crystal; space group; theory; result; measured
KB4F13; P1; DFT-r2SCAN; "density 2.29 g/cm³; cohesive energy 5.14 eV/atom"; -
CsIr2B2; I4/mmm, tetragonal; DFT-r2SCAN; "density 8.65 g/cm³; energy above competing phases -93 meV/atom; cohesive energy 5.76 eV/atom; states at Fermi level 0.26 per eV per atom"; -
GaAl(BO3)2; R-3, rhombohedral; DFT-r2SCAN; "density 4.32 g/cm³; energy above competing phases -1 meV/atom; cohesive energy 6.24 eV/atom"; -
Cs3(N3)Se; P-421m; DFT-r2SCAN; "density 3.58 g/cm³; energy above competing phases 27 meV/atom; cohesive energy 3.34 eV/atom"; -
ScZr7Co16In8; Fm-3m, cubic; DFT-r2SCAN; "density 8.48 g/cm³; energy above competing phases 1 meV/atom; cohesive energy 4.63 eV/atom; states at Fermi level 0.25 per eV per atom"; -
BaTh2PN5; I4/mcm, tetragonal; DFT-r2SCAN; "density 8.85 g/cm³; energy above competing phases 8 meV/atom; cohesive energy 6.08 eV/atom"; -
BeO; P63/mmc; r²SCAN+rVV10; "density 2.57 g/cm³; cohesive energy 6.24 eV/atom"; "BeO (hexagonal, P63mc): cohesive energy 6.0403 eV per atom (0 K); BeO (wurtzite, P63mc): density 3.03 g/cm³"
Mn3Ge2Sb; P-6m2, hexagonal; DFT-r2SCAN; "density 7.02 g/cm³; energy above competing phases 149 meV/atom; cohesive energy 3.36 eV/atom; states at Fermi level 0.43 per eV per atom"; -
Zn4P2Se; P42/nmc, tetragonal; DFT-r2SCAN; "density 4.91 g/cm³; energy above competing phases 18 meV/atom; cohesive energy 2.59 eV/atom"; -
Ti2Mn2BeSi; C2/m, monoclinic; DFT-r2SCAN; "density 5.14 g/cm³; cohesive energy 4.44 eV/atom; states at Fermi level 0.70 per eV per atom"; -
stannite Cu2HgSnS4; -; DFT-PBE; "density 5.43 g/cm³; energy above competing phases 3 meV/atom; cohesive energy 3.13 eV/atom; states at Fermi level 0.012 per eV per atom"; density 5.56 g/cm³ (tetragonal, directly measured, not X-ray)
calcium magnesium orthosilicate; P-1, triclinic; DFT-r2SCAN; "density 2.96 g/cm³; energy above competing phases 57 meV/atom; cohesive energy 5.99 eV/atom"; CaMgSiO4 (monticellite, Pnma): density 3.046 g/cm³ (298 K)
LiCuFe2S4; P-1; DFT-r2SCAN; "density 3.39 g/cm³; cohesive energy 4.03 eV/atom"; -
SrBi2; Cmcm, orthorhombic; DFT-r2SCAN; "density 8.20 g/cm³; energy above competing phases 8 meV/atom; cohesive energy 2.82 eV/atom; states at Fermi level 0.29 per eV per atom"; -
CsAlAs2; P42/mnm, tetragonal; r²SCAN+rVV10; "density 4.37 g/cm³; energy above competing phases 14 meV/atom; cohesive energy 3.29 eV/atom"; -
Sr4Cl5F3; Pm, monoclinic; DFT-r2SCAN; "density 3.74 g/cm³; energy above competing phases 59 meV/atom; cohesive energy 4.72 eV/atom"; -
KScCr2O8; C2/m, monoclinic; DFT-r2SCAN; "density 2.71 g/cm³; energy above competing phases -66 meV/atom; cohesive energy 5.25 eV/atom"; -
KSnCl3; P21/m; r²SCAN+rVV10; "density 2.95 g/cm³; energy above competing phases 15 meV/atom; cohesive energy 3.32 eV/atom"; -
Fe2OF4·4H2O; C2/m, monoclinic; r²SCAN+U+rVV10; density 2.83 g/cm³; -
BaCoMnOS2; Pmm2, orthorhombic; DFT-r2SCAN; "density 4.35 g/cm³; cohesive energy 4.75 eV/atom"; -
Hg2P2Se6; R-3, rhombohedral; r²SCAN+rVV10; "density 6.11 g/cm³; energy above competing phases 8 meV/atom; cohesive energy 2.65 eV/atom"; Hg2P2Se6 (monoclinic, C2/c): density 6.15 g/cm³ (calculated from X-ray cell)
K2LiGaF6; Fm-3m, cubic; DFT-r2SCAN; "density 3.59 g/cm³; energy above competing phases -33 meV/atom; cohesive energy 4.26 eV/atom"; -
Sr3Bi4I2; I4/mmm; rev-vdW-DF2; "density 6.92 g/cm³; energy above competing phases 28 meV/atom; states at Fermi level 0.33 per eV per atom"; -
GaBP2O8; I-4; DFT-r2SCAN; "density 3.00 g/cm³; energy above competing phases 15 meV/atom; cohesive energy 5.59 eV/atom"; -